DFT results

ScB3N4 [P-43m]; PET-OMAD-S (machine-learned potential); lowest optical phonon frequency at Γ (imaginary shown as negative) 379.9 cm^-1; directionally averaged linear coefficient of thermal expansion (CTE) at 300 K 5.155 ×10⁻⁶ K⁻¹; macroscopic Grüneisen parameter at 300 K 1.422; isobaric heat capacity at 300 K 108.88 J/(mol K); entropy at 298.15 K 68.864 J/(mol K)
RhPtNi2 [I-4m2], (100) surface, 7.3 Å film; PBEsol+DMFT; electronic specific heat coefficient 36.664 mJ/(mol K²)
InSBr [Pbca]; r2SCAN+rVV10, harmonic (remark: relaxed again to a c axis 18% shorter than its try's); ratio of the frequencies just above and just below the lowest phonon gap in r2SCAN (1 for a gapless spectrum) 1.62; r2SCAN ZPE 29.3 meV atom⁻¹; harmonic vibrational entropy at 298 K from r2SCAN 120.3 J/(mol K)
TiZnAl [P-6m2]; PBEsol+DMFT; electronic specific heat coefficient 3.744 mJ/(mol K²)
intermetallic Er6Co2Ga [Immm]; r2SCAN; E_above_hull 15 meV atom⁻¹; density of states at the Fermi level 0.69 per eV per atom; Sommerfeld constant without mass enhancement 14.67 mJ/(mol K²); mass density 9.45 g/cm^3; total moment (4f moments not included) 0.30 μB per formula unit
caesium uranate (Cs2UO4) [I4/mmm]; r2SCAN; heat capacity at constant volume (50 K) 53.9 J/(mol K); heat capacity at constant volume (100 K) 95.2 J/(mol K); heat capacity at constant volume (200 K) 135.1 J/(mol K); heat capacity at constant volume (298 K) 151.9 J/(mol K); heat capacity at constant volume (600 K) 168.0 J/(mol K); heat capacity at constant volume (1000 K) 172.2 J/(mol K); vs observed: heat capacity 36.31 cal/(mol K) (298 K)
V2Ni8Rh [C2/m]; r2SCAN; E_above_hull 33 meV atom⁻¹; cohesion energy 4.88 eV per atom; density of states at the Fermi level 0.84 per eV per atom; Sommerfeld constant without mass enhancement 21.7 mJ/(mol K²); mass density 9.15 g/cm^3
Zr5MnSb3 [P-62m]; r2SCAN; E_above_hull 56 meV atom⁻¹; cohesion energy 5.02 eV per atom; density of states at the Fermi level 0.57 per eV per atom; Sommerfeld constant without mass enhancement 12.15 mJ/(mol K²); mass density 7.64 g/cm^3; ΔH_f (incl. SOC) -0.656 eV per atom
Ba3In2Ga2Ge4 (barium indium gallium germanide) [P-3m1]; r2SCAN; E_above_hull 39 meV atom⁻¹; cohesion energy 3.46 eV per atom; density of states at the Fermi level 0.31 per eV per atom; Sommerfeld constant without mass enhancement 8.1 mJ/(mol K²); mass density 5.73 g/cm^3
dolomite (calcium magnesium dicarbonate) (CaMg(CO3)2); r2SCAN, harmonic, at constant volume; C_v (r2SCAN, harmonic, T = 298 K) 153 J/(mol K); vs observed: heat capacity 157.53 J/(mol K) (dolomite, single crystal, 298 K)
LaCo2AsN [Cmcm]; PBEsol+DMFT; electronic specific heat coefficient 27.620 mJ/(mol K²)
TiIrPtZn [I-4m2]; r2SCAN; E_above_hull 4 meV atom⁻¹; cohesion energy 5.59 eV per atom; density of states at the Fermi level 0.31 per eV per atom; Sommerfeld constant without mass enhancement 2.92 mJ/(mol K²); mass density 14.44 g/cm^3; ΔH_f (incl. SOC) -0.831 eV per atom
BaAg2Al [P63/mmc]; r2SCAN; E_above_hull 44 meV atom⁻¹; cohesion energy 3.10 eV per atom; density of states at the Fermi level 0.53 per eV per atom; Sommerfeld constant without mass enhancement 4.96 mJ/(mol K²); mass density 5.87 g/cm^3
Au7AgCoSn3 [Imm2]; PBEsol+DMFT; electronic specific heat coefficient 56.05 mJ/(mol K²)
TiAuP (titanium gold phosphide) [Pm]; PET-MAD, harmonic, at constant volume, on a structure that the potential relaxed and DFT didn't; harmonic phonon heat capacity at 298 K calculated with a machine-learned potential 67.5 J/(mol K)
Mg3Al2Se6 (magnesium aluminum selenide) [R-3m]; r2SCAN+rVV10, harmonic; ratio of the frequencies just above and just below the lowest phonon gap in r2SCAN (1 for a gapless spectrum) 1.17; r2SCAN ZPE 35.7 meV atom⁻¹; harmonic vibrational entropy at 298 K from r2SCAN 348 J/(mol K)